Simulation summary

## In2GaPBi2 (I-4m2), on the lattice of In2GaPSb2
MACE-MPA-0 (machine-learned potential) results
Voigt–Reuss–Hill shear modulus: 13.00 GPa
Young's modulus E in the Hill approximation: 36.47 GPa
elastic stiffness c11: 80.86 GPa
elastic stiffness c12: 49.53 GPa
elastic stiffness c13: 58.56 GPa
elastic stiffness c33: 69.85 GPa

## HfZrC2 (R-3m), (10-14) surface
r²SCAN results
molecular H2O adsorption energy (DFT, r2SCAN): -0.70 eV

## C13H12O2S2 (P-1)
r2SCAN+rVV10 results
average atomic basin volume of carbon from Bader analysis: 11.3 Å3
average atomic basin volume of hydrogen from Bader analysis: 6.2 Å3
average atomic basin volume of oxygen from Bader analysis: 18.0 Å3
average atomic basin volume of sulfur from Bader analysis: 16.4 Å3

## Ag2SbSe2S (Cmc2_1, orthorhombic)
r2SCAN+rVV10 results
heat of formation: -0.1 eV/atom

## Al3Ag4MgCa2 (P-4m2, tetragonal)
r²SCAN results
average Bader charge of Ca: 1.42 e
average Bader charge of Mg: 1.45 e
average Bader charge of Ag: -1.69 e
average Bader charge of Al: 0.82 e

## Cu3(AsO4)2 (P-1)
r2SCAN+U results
heat of formation: -1.2 eV/atom
lab value: Cu3(AsO4)2 (P21/c): formation enthalpy = -1522.6 kJ/mol (298 K)

## SnNiLuLi (F-43m, cubic)
GGA-PBEsol results
heat of formation: -0.6 eV/atom

## Hf2SrBa3S8 (C2, monoclinic)
PET-OMat-S (machine-learned potential) results
heat of formation: -1.9 eV/atom

## nevskite (BiSe) (P-3m1), +4.5% shear strain between [11-20] and [0001]
r2SCAN+D3(BJ) results
energy relative to the unstrained structure: 3.881 meV atom⁻¹
tangential stress: 0.911 GPa

## orthorhombic ZrSi(010) on a tetragonal Na3PaF8(001) substrate
r2SCAN+rVV10 results
remark: this method failed a lab check: work of separation
work of interfacial separation: 0.25 J/m2

## AlIn2NaCl6 (P-3m1, trigonal)
r2SCAN+rVV10 results
V_zz at the Cl nucleus: 7.70 ×10²¹ V/m²
η of the EFG at Cl: 0.41
magnitude of the Cl quadrupole coupling constant: 15.2 MHz
max. NQR freq. (Cl): 7.81 MHz

## CrMo3W4 (P4/mmm, tetragonal)
r²SCAN results
R(450 nm): 58 %
R(550 nm): 55 %
R(633 nm): 54 %
R(650 nm): 55 %

## Ni3Co3Fe (P6_3/m, hexagonal), (0001)-plane biaxial strain: -1.2%
r²SCAN results
atomic volume: 11 Å^3/atom

## calcium metagermanate (I4_1/a, tetragonal)
r²SCAN results
cutoff MFP giving half of the total lattice thermal conductivity at 300 K by the BTE with the r2SCAN meta-GGA: 48.3 nm
four-phonon contribution to the total scattering rate of heat-carrying phonons at 300 K (BTE, r2SCAN): 4.3 %

## stannite HgCu2SiTe4 (I-42m, tetragonal), (103) face
r2SCAN+rVV10 results
surface energy per unit area: 0.5 J/m2

## ThSrRb2S4 (P2/m, monoclinic), point defect Nb_{Th}, at the chemical potential limit most favorable to the defect
r2SCAN+rVV10 with HSE06 band edges results
remark: further charges may be stable
formation energy with the Fermi level at midgap: 1.54 eV

## Pt5Al2Ge (Pbam)
r²SCAN results
spectral width of the hyperbolic regime: 0.00 eV
absorptive part ε_2 of the interband dielectric function averaged from 800 to 2500 nm: 34

## La2IrGa2 (C2/m)
r²SCAN results
remark: metallic, and in good metals electrons carry most of the heat
Pugh's ductility index (B/G): 5.00
longitudinal wave velocity: 3.28 km/s
S-wave velocity V_S: 1.30 km/s
Debye velocity: 1.48 km/s
Debye temp.: 152 K
minimum phonon thermal conductivity: 0.39 W/(m·K)

## Cr2P4O13 (P21/c)
r2SCAN+U results
rms displacement of Cr along the a axis at 298 K: 0.059 Å
root-mean-square displacement of chromium atoms along b at 298 K: 0.060 Å
rms thermal displacement of Cr atoms parallel to c at 298 K: 0.065 Å
rms displacement of P along the a axis at 298 K: 0.066 Å
root-mean-square displacement of phosphorus atoms along b at 298 K: 0.066 Å
rms thermal displacement of P atoms parallel to c at 298 K: 0.062 Å

## BaZnPF (P4/nmm), O on F's site
HSE results
acceptor level (0/−1) above E_v: 0.05 eV
acceptor level (0/−1) below E_c: 1.18 eV

## Sn3SrS4 (Pm, monoclinic)
r²SCAN results
calculated Kane energy at the minimum direct band gap: 1.76 eV

## Ge3Si (P-4m2, tetragonal)
r²SCAN results
calculated electronic band gap: 0.6 eV

## CrP (P63/mmc)
r²SCAN results
V_zz at the Cr nucleus: -3.72 ×10²¹ V/m²
η of the EFG at Cr: 0.60
magnitude of the Cr quadrupole coupling constant: 13.5 MHz
max. NQR freq. (Cr): 7.14 MHz
V_zz at the P nucleus: 0.34 ×10²¹ V/m²
η of the EFG at P: 0.86

## TlLu(CO3)2 (C2/c)
r²SCAN results
Pugh's ductility index (B/G): 2.06
longitudinal wave velocity: 3.70 km/s
S-wave velocity V_S: 2.01 km/s
Debye velocity: 2.24 km/s
Debye temp.: 277 K
minimum phonon thermal conductivity: 0.74 W/(m·K)